| Crystal | Symmetry | Method | Reflectivity (450 nm) [%] | Reflectivity (550 nm) [%] | Reflectivity (633 nm) [%] | Reflectivity (650 nm) [%] |
|---|---|---|---|---|---|---|
| BiAu5Ag | No. 123 | DFT-r2SCAN | 62 | 72 | 75 | 75 |
| SbN2Te2 | No. 12 | r2SCAN+rVV10 | 45 | 37 | 26 | 27 |
| Sr2MnRhO6 | I4/m | r2SCAN+U | 27 | 28 | 29 | 28 |
| La3AsP2 | No. 139 | r2SCAN+rVV10 | 31 | 31 | 34 | 34 |
| AuSc2C | No. 194 | DFT-r2SCAN | 55 | 53 | 48 | 47 |
| Au6Ag5Pd | No. 12 | DFT-r2SCAN | 47 | 67 | 77 | 79 |
| Ag6SrP2 | No. 123 | DFT-r2SCAN | 42 | 45 | 40 | 39 |
| Rh9VNb2 | No. 123 | DFT-r2SCAN | 70 | 68 | 66 | 67 |